Calculated properties

B5CN4 (space group C2/m) by r2SCAN meta-GGA -> volume of the conventional unit cell 369.2 Å³, number of atoms in the cell 40
MgHg4SeTe4 (space group Imm2) by PET-OMat-S (machine-learned potential) -> unit cell volume 697.5 Å³, number of formula units Z 2
MgAuInSe2 (space group P21/m) by r2SCAN+rVV10 -> unit cell volume 1835 Å³, number of atoms in the cell 80, volume per atom 22.94 Å³
DyNiPtO4 (space group P-1) by r2SCAN+U -> unit-cell volume (Z = 4) 323.4 Å³
Hf3NbPd2 (space group P4mm) by DFT (PBEsol) -> unit cell volume (Z = 1) 110.5 Å³, volume per atom 18.42 Å³
Ba4ZrV3O12 (space group P4mm) by r2SCAN meta-GGA -> unit cell volume 263.4 Å³, number of atoms in the cell 20, volume per atom 13.17 Å³
Mg5Tl2 (space group Ibam) by r2SCAN meta-GGA -> cell volume (Z = 4) 642.6 Å³
ReGaSi (space group P4/nmm) by r2SCAN meta-GGA -> unit cell volume 81.60 Å³, number of atoms in the cell 6
NiZn3Ge2O8 (space group Pmc21) by PBE+U -> unit cell volume (Z = 2) 321.2 Å³
karrooite (magnesium dititanate) (space group Cmcm) by MACE-MPA-0 (a learned potential that was trained on PBE), at its own relaxed structure and not DFT's -> volume of the unit cell 374.7 Å³, number of atoms in the cell 32, volume per atom 11.71 Å³
CsLiCu2Br4 (space group I222) by BLYP -> unit cell volume 550.8 Å³, number of formula units Z 2
YPt3B (space group R-3m) by DFT-LDA -> cell volume (hexagonal axes) 231.1 Å³, number of formula units Z 3
Y3Pt2 (space group R-3) by r2SCAN meta-GGA -> unit cell volume (hexagonal axes) 1095 Å³, number of atoms in the cell 45
Fe3PdAs4 (space group P21/m) by r2SCAN meta-GGA -> unit cell volume (16 atoms) 237.9 Å³
Si2O(PO4)2 (space group C2/m) by r2SCAN meta-GGA -> unit-cell volume 366.6 Å³, number of formula units Z 2
IrBe2Al (space group Fm-3m) by DFT (PBEsol) -> volume of the conventional unit cell (16 atoms) 174.2 Å³, volume per atom 10.89 Å³
monoclinic indium germanate by HSE06 hybrid DFT -> volume of the conventional unit cell (Z = 2) 285.7 Å³
SiB2C4SOClF27 (space group P1) by r2SCAN+D4 -> conventional cell volume (37 atoms) 530.2 Å³, volume per atom 14.33 Å³
litharge (lead monoxide) by rev-vdW-DF2 -> volume of the unit cell 81.95 Å³, number of atoms in the cell 4
antimony(III) oxide (space group P42/nmc) by DFT (PBE) -> unit cell volume (20 atoms) 359.0 Å³, volume per atom 17.95 Å³
B2 AuZn by RPBE -> cell volume (Z = 1) 33.18 Å³
MoB2 (space group P63/mmc) by DFT (PBEsol) -> cell volume 56.34 Å³, number of formula units Z 2, volume per atom 9.389 Å³
La2WO6 (space group R-3) by MACE-MPA-0 (machine-learned potential) -> unit cell volume (hexagonal axes) 521.2 Å³, number of atoms in the cell 27
Pd4GeSn (space group P-6m2) by DFT (PBEsol) -> unit cell volume 93.38 Å³, number of formula units Z 1